Simulation summary

crystal & space group & case & theory & remark & result \\
\hline
Pt(111)/cubic CuI(110) stack & - & - & r2SCAN+rVV10 & this method failed a lab check: work of separation & work of separation 1.30 J/m² \\
C$_{12}$H$_{34}$Cl$_{2}$N$_{2}$O$_{2}$ & P-1 & - & r2SCAN+rVV10 & - & field gradient Vzz (O) -13.6 ×10²¹ V/m²; field gradient's asymmetry (O) 0.83; quadrupole coupling size (O) 8.45 MHz; highest NQR line (O) 2.30 MHz; field gradient Vzz (N) -0.35 ×10²¹ V/m²; field gradient's asymmetry (N) 0.20 \\
NaCaBe$_{2}$(BO$_{3}$)$_{2}$F & Cc & - & r2SCAN & - & elastic constant (C46) 3.0 GPa \\
Au$_{5}$Ge$_{2}$Sb$_{2}$ & C2/m & - & r2SCAN & - & plasma frequency 4.56 eV; rms Fermi velocity 6.73 ×10⁵ m/s; resistivity times mean free path 17.0 ×10⁻¹⁶ Ω m²; lowest plasma frequency 3.39 eV; highest plasma frequency 5.32 eV; resistivity times mean free path along best axis 13.0 ×10⁻¹⁶ Ω m² \\
delta-WN & - & - & r2SCAN & has imaginary modes; without LO-TO splitting & highest zone-center phonon 474 cm-1 \\
Pd$_{3}$Sn & Pmmn & - & r2SCAN & - & mean Bader basin volume (Pd) 16.1 Å³; mean Bader basin volume (Sn) 15.7 Å³ \\
YFeCoB$_{2}$ & I-4m2 & - & r2SCAN & - & electrons per atom (filled shells, Y 4d) 1.9; band centre from the Fermi level (filled shells, Y 4d) -3.02 eV; electrons per atom (filled shells, Fe 3d) 6.9; band centre from the Fermi level (filled shells, Fe 3d) -1.98 eV; electrons per atom (filled shells, Co 3d) 7.9; band centre from the Fermi level (filled shells, Co 3d) -2.20 eV \\
MgCd$_{3}$Te$_{4}$ & P-43m & free carriers (electrons) & r2SCAN + spin-orbit coupling & - & Seebeck coefficient at 300 K (doping 1e+18 per cm³) -232 μV/K; Seebeck coefficient at 300 K (doping 1e+19 per cm³) -82 μV/K; Seebeck coefficient at 300 K (doping 1e+20 per cm³) -23 μV/K \\
Mg$_{2}$Hg$_{2}$Se$_{3}$Te & R3m & +1% biaxial strain in the (11-20) plane & MACE-MPA-0 (machine-learned potential) & without LO-TO splitting & highest zone-center phonon 282 cm-1 \\
D023 MnPd3 & I4/mmm & at 600 K & r2SCAN & metallic, and in good metals electrons carry most of the heat; by PBEsol, their part is 43 W/(m K) at 300 K; the lattice part leaves out scattering by electrons, so may be too high & lattice thermal conductivity (a) 2.6 W/(m K); lattice thermal conductivity (b) 2.6 W/(m K); lattice thermal conductivity (c) 2.5 W/(m K) \\
ABW-type RbAlSiO$_{4}$ & - & Mn-for-Al substitution (Mn$_{Al}$) & r2SCAN with HSE06 band edges & - & zero phonon line (hole capture at charge -1) 3.66 eV; relaxation energy (hole capture at charge -1) 1.65 eV; mean phonon energy (hole capture at charge -1) 67 meV; classical barrier to nonradiative capture (hole capture at charge -1) 0.61 eV; emission peak if radiative (hole capture at charge -1) 2.01 eV; emission width at 300 K (hole capture at charge -1) 0.85 eV \\
Pt2Mo-type VNi$_{2}$ & Immm & at 600 K & r2SCAN & metallic, and in good metals electrons carry most of the heat; by r2SCAN, their part is 51 W/(m K) at 300 K; the lattice part leaves out scattering by electrons, so may be too high & lattice thermal conductivity 14 W/(m K); isotopically pure lattice thermal conductivity 15 W/(m K); lattice thermal conductivity in 100 nm grains 12 W/(m K); lattice thermal diffusivity 3.9 mm²/s; isochoric heat capacity 3.65 MJ/(m³ K); heat capacity weighted anharmonic linewidth percent of frequency 1.1 \\
Fe$_{10}$O$_{11}$ & P-1 & - & r2SCAN+U & - & mean on site force constant (Fe) 163 N/m; mean on site force constant (O) 151 N/m \\
Ca$_{4}$HgCl$_{8}$ & C2/m & - & r2SCAN+rVV10 & - & formation energy -2.54 eV/atom \\
RuAl$_{2}$(111)/MnTiO$_{3}$(0001) stack & - & - & r2SCAN+rVV10 & - & work of separation 1.79 J/m²; shortest distance across 1.86 Å; interface dipole 1.63 eV \\
In2Ru2O7 & Fd-3m & (110) surface & r2SCAN & - & surface energy 1.49 J/m2 \\